First-principles data

Formula & Space group & Method & Result \\
\hline
Nb3Se2Te4 & P3m1, #156 & r²SCAN+rVV10+SOC & cell volume V (9 atoms) 236.3 Å³ \\
NiMn2PdPt2Fe2 & C2/m, #12 & DFT-PBEsol & cell volume V 208.1 Å³; number of atoms in the cell 16 \\